formula; symmetry; functional; optical absorption edge at 1 μm⁻¹ (direct transitions only) [eV]; computed absorption onset energy minus bandgap [eV]; optical absorption edge at 10 μm⁻¹ (direct transitions only) [eV]; coefficient of direct absorption for 589 nm light [per μm]; limiting efficiency of a 0.5-micrometre-thick solar cell based on the direct absorption spectrum [%]
K2Ag2GeBr6; C2/m; r²SCAN+rVV10 shifted to the HSE06 gap; 2.80; 0.11; 3.30; 0.00; 6.5
CdCoBr4; C2221; r²SCAN+U+rVV10 shifted to the HSE06 gap; 3.95; 0.02; 4.05; 0.00; 0.0
CaO2; I4/mmm; r²SCAN shifted to the HSE06 gap; 5.13; 0.10; 5.78; 0.00; 0.0
Tl2OsO2F4; C2/m; r²SCAN shifted to the HSE06 gap; 3.14; 0.42; 4.61; 0.00; 1.9
Y2AlF9; P-3m1; r²SCAN shifted to the HSE06 gap; 10.02; 0.65; 10.40; 0.00; 0.0
BaPbSiS4; P21/m; r²SCAN+rVV10 shifted to the HSE06 gap; 3.56; 0.18; 3.98; 0.00; 1.0
AgZn2Cl5; Cmcm; r²SCAN+rVV10 shifted to the HSE06 gap; 4.72; 0.20; 5.87; 0.00; 0.0
Na2GeS3; P21/c; r²SCAN shifted to the HSE06 gap; 3.71; 0.06; 4.13; 0.00; 0.5
Ba3Se2S; C2/c; r²SCAN+rVV10 shifted to the HSE06 gap; 3.07; 0.21; 3.35; 0.00; 3.5
KBaAuS2; P2/c; r²SCAN+rVV10 shifted to the HSE06 gap; 3.44; 0.26; 3.72; 0.00; 1.4
CsTlY2S4; P-6m2; r²SCAN+rVV10 shifted to the HSE06 gap; 3.47; 0.86; 3.91; 0.00; 1.0
Cs3SbBr6; P42/m; r²SCAN+rVV10 shifted to the HSE06 gap; 3.73; 0.16; 3.79; 0.00; 0.5